r2SCAN gives Sc₃NbN₄ (P3̄m1) a unit cell volume of 884.0 Å³, a number of formula units Z of 10 and a volume per atom of 11.05 Å³.
GFN1-xTB (tight binding) predicts that PtCu₆ (P1̄) has a cell volume (7 atoms) of 100.5 Å³ and a volume per atom of 14.36 Å³.
r2SCAN predicts that ScCoC₂ (P4/nmm) has a conventional cell volume (Z = 2) of 80.00 Å³.
r2SCAN gives Cd₂Sn₇Te₁₀ (R3̄m) a volume of the conventional unit cell (hexagonal axes) of 1902 Å³ and a number of formula units Z of 3.
r2SCAN+rVV10 predicts that KTl₆MoP₈O₁₆F₁₆ (C2/m) has a unit cell volume of 1534 Å³, a number of formula units Z of 2 and a volume per atom of 15.98 Å³.
SevenNet-0 (machine-learned potential) predicts that YHF (F4̄3m) has a cell volume (12 atoms) of 167.2 Å³.
EAM (force field) predicts that PtAu (Pm) has a cell volume V (Z = 4) of 136.5 Å³ and a volume per atom of 17.07 Å³.
LAK gives Sc₂InN₃ (P3̄m1) a conventional cell volume (6 atoms) of 72.74 Å³.
r2SCAN predicts that La₅Pb₃Se (P6₃/mcm) has a unit-cell volume (Z = 2) of 591.5 Å³.
HSE06 gives Sn4GeS5 (I4) a cell volume of 483.6 Å³ and a number of formula units Z of 2.
r2SCAN predicts that W₂MoGeSi₅ (Cm) has a volume of the conventional unit cell of 246.4 Å³, a number of formula units Z of 2 and a volume per atom of 13.69 Å³.
PBEsol gives Ca6AuSb2 (P-62m) a volume of the conventional unit cell (Z = 1) of 265.3 Å³ and a volume per atom of 29.48 Å³.
PET-MAD-S 1.6 (machine-learned potential) predicts that ZrGe2O6 (P-31m) has a unit cell volume (Z = 1) of 94.23 Å³.
PBEsol predicts that In₂GaAlSe₆ (C2/c) has a unit-cell volume of 1026 Å³, a number of atoms in the cell of 40 and a volume per atom of 25.65 Å³.
r2SCAN gives LiNiVO4 (P4122) a conventional cell volume (28 atoms) of 272.7 Å³ and a volume per atom of 9.740 Å³.
HSE06 predicts that LiBa2Mg2Al5N8 (P-1) has a cell volume (36 atoms) of 446.0 Å³.
PET-OMat-S (machine-learned potential) gives Ni2GeSi (Pmm2) a unit cell volume (4 atoms) of 49.62 Å³.
PET-OMat-S (machine-learned potential) gives alpha-manganous sulfate a cell volume V (Z = 4) of 303.1 Å³ and a volume per atom of 12.63 Å³.
PBEsol predicts that Pd3Si (I4/mcm) has a unit cell volume of 223.7 Å³, a number of formula units Z of 4 and a volume per atom of 13.98 Å³.
r2SCAN predicts that LiCoS₂ (P3̄m1) has a cell volume (4 atoms) of 56.72 Å³ and a volume per atom of 14.18 Å³.
TM gives ZrTiNbN₃ (Imm2) a cell volume (12 atoms) of 129.2 Å³.
r2SCAN predicts that Zr₄Mo₃Re₃Tc₂ (Pm) has a cell volume V (12 atoms) of 211.4 Å³ and a volume per atom of 17.62 Å³.
HSE06 gives Ir₂Sn (Pnma) a unit cell volume (Z = 4) of 190.0 Å³ and a volume per atom of 15.83 Å³.
r2SCAN predicts that Mo₄RhB₄ (C2/m) has a conventional cell volume of 1549 Å³ and a number of formula units Z of 16.
r2SCAN+D3(BJ) gives C₃H₉ISn (P2₁/m) (remark: doubtful) a unit cell volume of 378.8 Å³ and a number of atoms in the cell of 28.
r2SCAN+rVV10 gives Ca₂SnSe₃ (Immm) a cell volume of 316.8 Å³ and a number of formula units Z of 2.
BEEF-vdW predicts that Co4ZnGa3 (P4/mmm) has a volume of the unit cell of 96.23 Å³ and a number of atoms in the cell of 8.
rev-vdW-DF2 gives CrAsCl (P3m1) (remark: not the ground state) a unit cell volume of 59.54 Å³, a number of formula units Z of 1 and a volume per atom of 19.85 Å³.
PBEsol gives RuCoIr (I4mm) a cell volume of 75.49 Å³, a number of formula units Z of 2 and a volume per atom of 12.58 Å³.
r2SCAN predicts that Ta2WTiC4 (Amm2) has a unit cell volume of 177.8 Å³ and a number of atoms in the cell of 16.
r2SCAN+rVV10 gives germanium antimonide (GeSb) (R3m) a volume of the conventional unit cell (hexagonal axes, 12 atoms) of 351.0 Å³.
PET-MAD-S 1.6 (machine-learned potential) gives Au₂Cu (Cmmm) a volume of the conventional unit cell of 189.4 Å³ and a number of atoms in the cell of 12.